Calculated properties

We ran r²SCAN+rVV10 and r²SCAN on ramanite-(Rb) (RbB$_5$O$_6$(OH)$_4$·2H$_2$O) and found that its (e$_{31}$,f²/ε)_max is 0.64 GPa.